formula  space group  theory  electron density of states mass [m_e]  effective density of conduction states at 300 K [per cm³]  distance to the next conduction band [eV]  hole mass [m_e]  hole density of states mass [m_e]  effective density of valence states at 300 K [per cm³]
SrLi2SiSe4  I-42m  r2SCAN meta-GGA  0.41  6.6e+18  1.61  0.71  0.70  1.5e+19